Calculated properties

r2SCAN+U+rVV10 run on ScCu3O6(0 2 1) surface (Cmmm) finished: specific surface energy = 1.07 J m⁻²
r2SCAN+U and HSE06 run on SrMnB2O6 (R-3) finished: ε_s = 10.1
r2SCAN+rVV10 run on AlRbTe2(2 1 1) surface (I4/mcm) finished: specific surface energy = 0.35 J m⁻²
DD-RSH-CAM run on ZnYPO (R-3m), zirconium substituting for yttrium (ZrY) finished: charge-state transition level (+/0) referenced to the VBM = 1.77 eV, charge-state transition level (+/0) under the CBM = 0.51 eV, charge-state transition level (0/-) referenced to the VBM = 1.82 eV, charge-state transition level (0/-) under the CBM = 0.46 eV, charge-state transition level (-/2-) referenced to the VBM = 2.23 eV, charge-state transition level (-/2-) under the CBM = 0.05 eV
r2SCAN+rVV10 run on C9H6AuClN3PS3 (P-1) finished: effective mass of electrons = 8.70 m0
N12 run on HgMg2SSe2 (P3m1) finished: effective mass of electrons = 0.12 m0
r2SCAN+rVV10 run on SnCaBa2S4(0 0 1) surface (P2/m), a half layer of BaSn termination above S finished: Δz of surface Ba (positive away from the slab center) = -0.19 Å, Δz of surface Sn (positive away from the slab center) = -0.51 Å
r2SCAN+rVV10 run on Rb2SiSe3 (C2/m) finished: hole eff. mass (b direction) = 1.6 m0, effective mass of holes at 4° to the ab-plane normal = 1.9 m0, hole effective mass at 4° from the a axis = 4.1 m0
HSE06+SOC run on TiP2O6F2 (P-3m1), electrons as charge carriers finished: highest power factor normalised by the relaxation time at 300 K = 8.5 ×10¹⁰ W/(m K² s), highest power factor normalised by the relaxation time at 600 K = 28 ×10¹⁰ W/(m K² s), highest power factor normalised by the relaxation time at 900 K = 47 ×10¹⁰ W/(m K² s)
r2SCAN run on CuBSe2 (Pna2_1) (remark: signs depend on the cell's orientation) finished: purely electronic Pockels coefficient r13 = -0.39 pm/V, purely electronic Pockels coefficient r33 = 0.79 pm/V, purely electronic Pockels coefficient r51 = -0.38 pm/V, purely electronic Pockels coefficient r42 = -0.15 pm/V, purely electronic Pockels coefficient r23 = -0.17 pm/V
r2SCAN+rVV10 run on ZrCuTe2 (P2_1/m) finished: absolute value of the spin moment μ_S at the Zr site (SOC included) = 0.24 μ_B
r2SCAN+U run on VLaF5 (C2/c) finished: valence-band effective DOS at 300 K = 6.6e+20 cm⁻³, ΔE to next VB (same spin) = 0.10 eV